Al1 B2 Ga1 N4 [Amm2] was studied in GGA-PBEsol, where its unit cell volume equals 131.3 Å³ and its number of formula units Z equals 2. Within r²SCAN, Ga1 N1 Zr2 [Cm] is found to have a unit cell volume (Z = 2) of 129.2 Å³. Within r²SCAN, Nb2 V4 W3 [P-3m1] is found to have a unit cell volume of 136.1 Å³ and a number of formula units Z of 1. Within HSEsol, Au2 Cs4 Pt1 [I-42d] is found to have a unit cell volume (Z = 4) of 1131 Å³. As2 Mg1 O6 [P-31m] was studied in r2SCAN+U, where its unit cell volume equals 89.64 Å³ and its number of atoms in the cell equals 9. Y5Ir4Si10 [P4/mbm] was studied in r²SCAN, where its unit cell volume (Z = 2) equals 677.9 Å³. SnGe3Se4S4 [P1] was studied in rev-vdW-DF2, where its unit cell volume equals 323.3 Å³ and its number of formula units Z equals 1. NaBiS2 (sodium bismuth sulfide) [R-3m] was studied in MACE-MPA-0 (machine-learned potential), where its unit cell volume (hexagonal axes) equals 293.9 Å³ and its number of atoms in the cell equals 12. Within r²SCAN, cubic rubidium hexaiodostannate is found to have a unit cell volume (Z = 4) of 1602 Å³. Within r2SCAN+D3(BJ), Hf2 S2 Se4 Sn1 [C2] is found to have a unit cell volume of 450.7 Å³, a number of formula units Z of 2 and a volume per atom of 25.04 Å³. Ba1 F6 Os1 [R-3m] was studied in GGA-PBEsol, where its unit cell volume (hexagonal axes, Z = 3) equals 349.9 Å³. Pd2Au [I4/mmm] was studied in LDA, where its unit cell volume equals 89.34 Å³ and its number of atoms in the cell equals 6.